{"formula": "β-barium hexafluorozirconate", "xc": "r2SCAN", "unit cell volume [Å³]": 478.0, "number of formula units Z": 4, "volume per atom [Å³]": 14.94}
{"formula": "LaAgCu", "sg": "C2/m", "xc": "r2SCAN", "unit cell volume [Å³]": 264.2, "number of formula units Z": 4}
{"formula": "Ta2VN3", "sg": "P-62m", "xc": "PBEsol", "unit cell volume (Z = 1) [Å³]": 63.86}
{"formula": "TaAg8", "sg": "I4/mmm", "xc": "EAM (force field)", "unit cell volume (18 atoms) [Å³]": 318.5, "volume per atom [Å³]": 17.70}
{"formula": "CoNi3Si4", "sg": "Pm", "xc": "r2SCAN", "unit cell volume (Z = 1) [Å³]": 94.37, "volume per atom [Å³]": 11.80}
{"formula": "Cu4In3Bi", "sg": "C2/c", "xc": "PBEsol", "unit cell volume [Å³]": 600.5, "number of atoms in the cell": 32}
{"formula": "TiVCN", "sg": "P4/mmm", "xc": "GFN1-xTB (tight binding)", "unit cell volume (4 atoms) [Å³]": 35.15, "volume per atom [Å³]": 8.789}
{"formula": "monoclinic Cu2SiS3", "sg": "Cc", "xc": "HSE06", "unit cell volume [Å³]": 427.9, "number of formula units Z": 4}
{"formula": "HfAu2", "sg": "I4/mmm", "xc": "PBE", "unit cell volume (6 atoms) [Å³]": 112.1}
{"formula": "BaSr(SO3)2", "sg": "C2/c", "xc": "r2SCAN", "unit cell volume [Å³]": 635.6, "number of formula units Z": 4, "volume per atom [Å³]": 15.89}
{"formula": "awaruite (Ni3Fe)", "xc": "PBEsol", "unit cell volume [Å³]": 42.38, "number of formula units Z": 1}
{"formula": "Na3HI2", "sg": "P4/mmm", "xc": "PBE+D3(BJ)", "unit cell volume (Z = 1) [Å³]": 184.9, "volume per atom [Å³]": 30.82}
{"formula": "Ge", "sg": "I4/mmm", "xc": "GFN1-xTB (tight binding)", "unit cell volume [Å³]": 204.1, "number of atoms in the cell": 8, "volume per atom [Å³]": 25.52}
{"formula": "zinc-blende SiGe", "xc": "PBE+rVV10L", "unit cell volume [Å³]": 175.6, "number of atoms in the cell": 8}
{"formula": "BaPbZr2O6", "sg": "P4/mmm", "xc": "r2SCAN", "unit cell volume [Å³]": 146.3, "number of formula units Z": 1}
{"formula": "Si2GeSn", "sg": "Pmm2", "xc": "GFN1-xTB (tight binding)", "unit cell volume [Å³]": 98.65, "number of atoms in the cell": 4}
{"formula": "AlN", "sg": "F-43m", "xc": "r2SCAN", "unit cell volume (8 atoms) [Å³]": 83.45}
{"formula": "tetragonal calcium titanate", "xc": "vdW-DF-C09", "unit cell volume [Å³]": 221.8, "number of atoms in the cell": 20}
{"formula": "Pd6AlSb", "sg": "Amm2", "xc": "PET-OMat-S (machine-learned potential)", "unit cell volume [Å³]": 754.6, "number of atoms in the cell": 48}
{"formula": "MgNi3Ge2", "sg": "P6/mmm", "xc": "r2SCAN", "unit cell volume [Å³]": 83.10, "number of formula units Z": 1}
{"formula": "Ru2IrNiAl4", "sg": "R-3m", "xc": "PET-OMat-S (machine-learned potential)", "unit cell volume (hexagonal axes, Z = 3) [Å³]": 316.3}
{"formula": "tetragonal PbTiO3", "sg": "P4mm", "xc": "PBEsol", "unit cell volume (5 atoms) [Å³]": 62.93}
{"formula": "ScMgZnSn", "sg": "Pmmm", "xc": "r2SCAN", "unit cell volume [Å³]": 79.32, "number of formula units Z": 1}
{"formula": "CoNi2In", "sg": "P4/mmm", "xc": "MS-B86bl", "unit cell volume (4 atoms) [Å³]": 52.51, "volume per atom [Å³]": 13.13}